Li3Be2Ga2F13 (space group No. 143) by r²SCAN => volume of the conventional unit cell (20 atoms) 233.4 Å³
Na3CuH4 (space group Pmn21) by r²SCAN => unit-cell volume (16 atoms) 215.8 Å³, volume per atom 13.49 Å³
chalcopyrite CdSnAs2 by PET-OMAD-S (machine-learned potential) => unit cell volume (16 atoms) 448.0 Å³
Sc2(SO3)(SO4)2 (space group No. 9) by r²SCAN => cell volume V 908.8 Å³, number of formula units Z 4